Compound  Space group  System  Method  Sommerfeld constant [mJ/(mol K²)]
TaMoO5  Pmma  -  PBEsol+DMFT  8.316
GdPd2In  Fm-3m, No. 225  -  PBEsol+DMFT  5.548
NiZn8  I4/mmm, No. 139  -  PBEsol+DMFT  6.219
LaFeGe  P4/nmm, No. 129  -  PBEsol+DMFT  10.713
HfMoNb  P4/nmm, No. 129  -  PBEsol+DMFT  8.640
TiZr3Ga2  Fmm2  -  PBEsol+DMFT  14.454
NiWSe4  P2/c  +0.75% uniaxial strain along [100]  PBEsol+DMFT  12.222
InCo5S8  C2/m  -  PBEsol+DMFT  22.69